{"formula": "Ba2Se3Zn(101) surface", "sg": "Pnma", "case": "terminated by Ba over 2 Se and Se, from the bulk band edges", "xc": "r²SCAN+rVV10", "VBM depth below vacuum [eV]": 3.60}
{"formula": "Ba5P4", "sg": "Cmce", "case": "(001) surface, ending in 2 Ba over P, from the bulk band edges", "xc": "r²SCAN+rVV10", "VBM depth below vacuum [eV]": 2.01}
{"formula": "Nb2PdRuSn2(001) surface", "sg": "I-42d", "case": "terminated by Nb2Sn2 over RuPd, from the bulk band edges", "xc": "DFT-r2SCAN", "VBM depth below vacuum [eV]": 4.68}
{"formula": "Ag2F4O2Ru(001) surface", "sg": "C2/m", "case": "terminated by O over Ag, from the bulk band edges", "xc": "DFT-HSE06", "VBM depth below vacuum [eV]": 7.24}
{"formula": "strontium bismuth tantalum oxide (SrBi2Ta2O9)", "sg": "Aea2", "case": "(010) slab, terminated by a half-occupied layer of O over Bi, from the bulk band edges", "xc": "DFT-HSE06", "VBM depth below vacuum [eV]": 6.68}
{"formula": "BaPtTeO6", "sg": "P312", "case": "(11-22) surface, ending in O over 2 O, from the bulk band edges", "xc": "DFT-r2SCAN", "VBM depth below vacuum [eV]": 6.22}
{"formula": "K3BAs2", "sg": "C2/c", "case": "(110) surface, ending in KAs over K, from the bulk band edges", "xc": "r²SCAN+rVV10", "VBM depth below vacuum [eV]": 3.17}
{"formula": "SiNF", "sg": "Pmn21", "case": "(010) surface, ending in F over Si, from the bulk band edges", "xc": "r²SCAN+rVV10", "VBM depth below vacuum [eV]": 8.49}